DFT results

With HSE03, we obtain for Hf$_{6}$Mo$_{3}$Tl$_{2}$In intermetallic in No. 65 a near-Fermi-level density of states (DOS, window half-width ≈ 0.4 eV) of 0.433 states/eV per atom and a mixing energy relative to Hf$_{2}$MoIn and Hf$_{2}$MoTl in the P4/mmm structure of 0.719 meV per atom.
Calculations on LaAuIn$_{4}$ intermetallic in No. 63 with r2SCAN yield a ΔH$_{f}$ of -0.52 eV/atom.